Computed values

Task: estimate the PET-OMat-S+D3(BJ) (machine-learned potential) result for InSbTe2Se (P21/m).
Answer: unit-cell volume (10 atoms) 319.3 Å³